Within r2SCAN+rVV10, HoTe (100) (Fm3̄m) deposited on W (110) (Im3̄m) is found to have a work per unit area to separate the interface into two free surfaces of 2.41 J m-2, a minimum atom–atom distance between film and substrate of 2.73 Å and a V_CPD of -1.73 eV.